Formula & Symmetry & Functional & E_f [eV per atom] \\
\hline
hexagonal Tl3PO4 & P6_3, No. 173 & r²SCAN+rVV10 & -1.7 \\
rhombohedral tin fluoride (SnF) & R-3m, No. 166 & vdW-DF-cx & -1.5 \\